Calculated properties

A zinc divacancy (V(Zn)–V(Zn)) in monoclinic IGZO [P2/m] (ordered arrangement of the alloy atoms) was studied in r2SCAN (remark: v_Zn–v_Zn(-4) may not be converged; v_Zn–v_Zn can rearrange into a lower defect), where its transition level above valence band (-3/-4) equals 1.39 eV.

Within r²SCAN+rVV10, orthorhombic NaKSe (011) [Pnma] is found to have a surface energy of 0.46 J/m2.

cubic CrW2Nb [F-43m] was studied in r2SCAN, where its plasma frequency equals 6.38 eV, its rms Fermi velocity equals 6.65 ×10⁵ m/s and its resistivity times mean free path equals 8.70 ×10⁻¹⁶ Ω m².

ZrP2Se6 [P42/m] was studied in HSE06, where its theoretical band gap equals 1.74 eV.

Within PBEsol, triclinic CaGeTe2 [P1] (remark: doubtful) is found to have a static permittivity of 35.0.

Within r2SCAN, tetragonal Ga4Ir3RhSr2 [P-4m2] is found to have a width of hyperbolic range of 0.00 eV and a mean interband ε2 from 800 to 2500 nm of 33.

orthorhombic TlK [Cmce] was studied in r2SCAN, where its electron density of states mass equals 1.0 m_e, its effective density of conduction states at 300 K equals 2.7e+19 per cm³, its distance to the next conduction band equals 0.00 eV, its hole mass equals 0.99 m_e, its hole density of states mass equals 2.2 m_e and its effective density of valence states at 300 K equals 8.2e+19 per cm³.

Within r2SCAN, tetragonal TiZr4SiSb2 [I4/mcm] is found to have a colour CIELAB (L*) of 72, a colour CIELAB (a*) of 2, a colour CIELAB (b*) of 5 and a colour CIELAB (C*) of 5.